First-principles data

| formula | symmetry | case | theory | result |
|---|---|---|---|---|
| orthorhombic Sr-Ag-In compound Sr$_{2}$Ag$_{4}$In$_{3}$ | Cmce | - | r²SCAN | states at the Fermi level per eV per atom of its element (Sr 4d) 0.44; states at the Fermi level per eV per atom of its element (Ag 4d) 0.050; states at the Fermi level per eV per atom of its element (In 5s) 0.060; states at the Fermi level per eV per atom of its element (In 5p) 0.59 |
| tetragonal hafnium titanium oxide (HfTiO$_{4}$) | I4$_{1}$/a | - | r2SCAN shifted to the HSE06 gap | onset of direct absorption at 1 per μm 5.12 eV; theoretical onset above band gap 0.16 eV; onset of direct absorption at 10 per μm 5.39 eV; direct absorption at 589 nm 0.00 per μm; efficiency of an ideal solar cell 0.5 μm thick by direct absorption 0.0 % |
| trigonal titanium niobium molybdenum nitride (TiNb$_{2}$MoN$_{4}$) | P3m1 | - | PBEsol | bulk modulus 330 GPa |
| monoclinic yttrium bismuth selenide (Y$_{5}$BiSe$_{5}$) | C2/m | - | r2SCAN+rVV10 | states at Fermi level with spin-orbit coupling 0.31 per eV per atom |
| monoclinic magnesium palladium gold phosphide (Mg$_{4}$Pd$_{9}$AuP$_{4}$) | Cm | far pair | r²SCAN | density of states within about 0.4 eV of the Fermi level 0.235 states/eV per atom |
| monoclinic mercury zinc telluride (HgZn$_{2}$Te$_{3}$) | Cc | n-type carriers | HSE06 + spin-orbit coupling | Seebeck coefficient at 900 K (doping 1e+18 per cm³) -339 μV/K; Seebeck coefficient at 900 K (doping 1e+19 per cm³) -164 μV/K; Seebeck coefficient at 900 K (doping 1e+20 per cm³) -102 μV/K |
| monoclinic CCaI$_{2}$N$_{2}$Yb | Cm | - | r2SCAN+rVV10 | energy above hull 23 meV/atom; cohesive energy 4.87 eV/atom; density 4.80 g/cm³; formation energy with spin-orbit coupling -1.322 eV/atom |
| monoclinic AsCLi$_{2}$MnO$_{7}$ | P2$_{1}$/m | - | r2SCAN+U | mean Bader charge (Li) 0.93 e; mean Bader charge (Mn) 1.87 e; mean Bader charge (C) 2.37 e; mean Bader charge (As) 2.86 e; mean Bader charge (O) -1.28 e |
| monoclinic C$_{6}$H$_{14}$N$_{2}$O$_{9}$ | C2/c | - | r2SCAN+rVV10 shifted to the HSE06 gap | onset of direct absorption at 1 per μm 5.49 eV; theoretical onset above band gap 0.37 eV; onset of direct absorption at 10 per μm 6.54 eV; direct absorption at 589 nm 0.00 per μm; efficiency of an ideal solar cell 0.5 μm thick by direct absorption 0.0 % |
| rhombohedral thallium oxide (Tl$_{2}$O) | R$\bar{3}$m | - | vdW-DF-cx | theoretical least direct gap 0.54 eV |
| orthorhombic Ag-Ga compound Ag$_{2}$Ga | Cmcm | - | r²SCAN | volume 16.9 Å³ per atom |
| orthorhombic La-Y-Cu compound La$_{3}$YCu$_{2}$ | Pmc2$_{1}$ | - | r²SCAN | resistivity times mean free path along worst axis 45.7 ×10⁻¹⁶ Ω m² |
| monoclinic potassium lithium iron bromide (KLiFeBr$_{5}$) | C2/c | - | r2SCAN+U+rVV10 | energy of formation -1.23 eV per atom |
| monoclinic Bi$_{3}$Sb$_{2}$TeY$_{6}$ | C2/m | - | r2SCAN+rVV10 | unscreened plasma energy of free electrons 3.03 eV; least unscreened plasma energy over polarisations 2.94 eV; lowest plasmon 0.74 eV; width of clear window above plasmon 0.05 eV; sunlight absorbed by an opaque piece 62 %; daylight through a 10 nm film 34 % |
| Y5Au2 | C2/c | (111) surface | r²SCAN | work function 2.79 eV |
| LiBe2AlSe4 | I-42m | - | r²SCAN | mean Bader charge (Li) 0.87 e; mean Bader charge (Be) 1.64 e; mean Bader charge (Al) 2.24 e; mean Bader charge (Se) -1.60 e |